Simulation summary

trigonal LaInIrO₆ (P-31c)
functional: DFT (r2SCAN)
remark: has imaginary modes
minimum phonon frequency (negative if imaginary): -14 1/cm
highest phonon frequency ω_max: 719 1/cm

rhombohedral Ba₃YMnS₆ (R-3c)
functional: r²SCAN+rVV10
remark: has imaginary modes
minimum phonon frequency (negative if imaginary): -141 1/cm
highest phonon frequency ω_max: 309 1/cm

tetragonal Pt₅AgP (P4/mmm)
functional: DFT (r2SCAN)
remark: has imaginary modes
minimum phonon frequency (negative if imaginary): -18 1/cm
highest phonon frequency ω_max: 325 1/cm

orthorhombic Rb₂NaTiF₆ (Immm)
functional: r²SCAN+U
remark: has imaginary modes
minimum phonon frequency (negative if imaginary): -15 1/cm
highest phonon frequency ω_max: 578 1/cm
frequency of the uppermost LO branch as q → 0: 578 1/cm

rock-salt NdN
functional: DFT (r2SCAN)
remark: has imaginary modes
minimum phonon frequency (negative if imaginary): -122 1/cm

orthorhombic Zn₃O(SO₄)₂ (Cmcm)
functional: DFT (r2SCAN)
remark: has imaginary modes
minimum phonon frequency (negative if imaginary): -39 1/cm
highest phonon frequency ω_max: 1290 1/cm
frequency of the uppermost LO branch as q → 0: 1290 1/cm

LaNiGa2 (Cmmm)
functional: DFT (r2SCAN)
remark: has imaginary modes
minimum phonon frequency (negative if imaginary): -26 1/cm
highest phonon frequency ω_max: 276 1/cm

monoclinic Bi₂Ti₂O₇ (C2/m)
functional: DFT (r2SCAN)
remark: has imaginary modes
minimum phonon frequency (negative if imaginary): -36 1/cm
highest phonon frequency ω_max: 871 1/cm
frequency of the uppermost LO branch as q → 0: 871 1/cm

LiMg4Os2H13 (P63/mmc)
functional: DFT (r2SCAN)
remark: has imaginary modes
minimum phonon frequency (negative if imaginary): -52 1/cm
highest phonon frequency ω_max: 2121 1/cm

cubic Rb₂KCrF₆ (Fm-3m)
functional: r²SCAN+U
remark: has imaginary modes
minimum phonon frequency (negative if imaginary): -46 1/cm
highest phonon frequency ω_max: 593 1/cm
frequency of the uppermost LO branch as q → 0: 591 1/cm

monoclinic CuZn₂Ta₂O₈ (C2/c)
functional: DFT (r2SCAN)
remark: has imaginary modes
minimum phonon frequency (negative if imaginary): -22 1/cm
highest phonon frequency ω_max: 845 1/cm

tetragonal Ba₄YCuW₂O₁₂ (P4/mmm)
functional: DFT (r2SCAN)
remark: has imaginary modes
minimum phonon frequency (negative if imaginary): -81 1/cm